| Formula | Space group | Method | Remark | Result |
|---|---|---|---|---|
| Ge3TeSe2 | Pnma | r2SCAN+rVV10 | - | conventional cell volume (Z = 4) 606.7 Å³ |
| PbSi2Ge3 | Cm | DFT (PBE) | - | unit-cell volume (12 atoms) 303.4 Å³; volume per atom 25.28 Å³ |
| V3Se4 | P63/m | DFT (PBEsol) | - | cell volume (14 atoms) 254.4 Å³ |
| MnZnO2 | P3m1 | rigid-ion Morse (force field) | not the ground state | conventional cell volume (8 atoms) 101.6 Å³ |
| MnCoNi2 | P4/mmm | r2SCAN meta-GGA | - | unit-cell volume 45.64 Å³; number of atoms in the cell 4 |
| Fe2P-type Pt2Ge | - | DFT-LDA | - | unit-cell volume (Z = 3) 135.0 Å³ |
| GdScO3 | Pnma | BEEF-vdW | - | volume of the unit cell 258.2 Å³; number of atoms in the cell 20 |
| Ta2RuCu | I4/mmm | BLYP | - | unit cell volume 128.0 Å³; number of atoms in the cell 8; volume per atom 16.00 Å³ |
| K2AuBi | P63/mmc | r2SCAN+rVV10 | - | unit cell volume 261.4 Å³; number of formula units Z 2 |
| ordered Zr0.5Ti0.5Ge0.5Si1.5 | C2 | PET-OMat-S (machine-learned potential) | - | volume of the conventional unit cell (12 atoms) 192.0 Å³; volume per atom 16.00 Å³ |
| TaNbSi2C4 | P3m1 | revTPSS | - | unit-cell volume 98.09 Å³; number of atoms in the cell 8 |
| TaNb2W3 | P4/mmm | vdW-DF2 | - | unit cell volume 108.1 Å³; number of atoms in the cell 6 |
| SnPbSi6 | R3m | MACE-MPA-0 (machine-learned potential) | - | volume of the conventional unit cell (hexagonal axes) 582.8 Å³; number of atoms in the cell 24 |
| Mg6TlGaN | F-43m | HSE06 hybrid DFT | - | volume of the conventional unit cell 670.6 Å³; number of formula units Z 4 |
| KNbS2 | P63/mmc | r2SCAN meta-GGA | - | unit cell volume (8 atoms) 160.6 Å³ |
| lithium metasilicate | Cmc21 | r2SCAN meta-GGA | - | volume of the unit cell (24 atoms) 234.0 Å³ |
| ordered LaCo2Ge0.5Si1.5 | P4mm | r2SCAN meta-GGA | - | unit-cell volume (10 atoms) 164.8 Å³; volume per atom 16.48 Å³ |
| MnFePtCo | Pmmm | PET-OMat-S (machine-learned potential) | - | cell volume V 46.18 Å³; number of formula units Z 1 |
| HgTi2O5 | P-1 | r2SCANh | - | cell volume (Z = 2) 202.1 Å³ |
| WRe4Al | F-43m | r2SCAN meta-GGA | - | cell volume (24 atoms) 377.9 Å³ |
| Cs2KInCl6 | R-3 | PET-OMAD-S (machine-learned potential) | - | cell volume (hexagonal axes) 966.3 Å³; number of atoms in the cell 30 |
| Lu2SbO3Br3 | C2/m | r2SCAN+D4 | - | unit cell volume 721.4 Å³; number of atoms in the cell 36 |
| AlSc2N3 | P-3m1 | PET-OMat-S+D3(BJ) (machine-learned potential) | - | volume of the conventional unit cell 61.35 Å³; number of formula units Z 1 |
| Cu2Be3Se4 | P-4m2 | r2SCAN meta-GGA | - | unit cell volume 151.3 Å³; number of formula units Z 1 |
| ordered Sn0.5Si0.5Pb2 | Cm | DFT (PBEsol) | - | cell volume 428.1 Å³; number of atoms in the cell 12 |
| δ-tungsten mononitride | P-6m2 | DFT (PBEsol) | - | unit cell volume 20.16 Å³; number of atoms in the cell 2; volume per atom 10.08 Å³ |
| Ca24RhRu5O36 | P-3 | r2SCAN meta-GGA | - | volume of the conventional unit cell 836.2 Å³; number of atoms in the cell 66; volume per atom 12.67 Å³ |
| NiPt3Te4 | Fmmm | MACE-MPA-0 (machine-learned potential) | - | unit cell volume (Z = 4) 839.7 Å³; volume per atom 26.24 Å³ |
| Pt2BiSbSe2 | Pm | BEEF-vdW | - | cell volume V (6 atoms) 145.9 Å³ |
| L12 TaCo3 | - | DFT (PBEsol) | - | unit cell volume (4 atoms) 46.24 Å³; volume per atom 11.56 Å³ |
| wurtzite beryllium oxide | P63mc | r2SCAN+rVV10 | - | unit cell volume (4 atoms) 27.28 Å³ |
| ThNiSn | Pnma | r2SCAN meta-GGA | - | volume of the unit cell (12 atoms) 262.8 Å³ |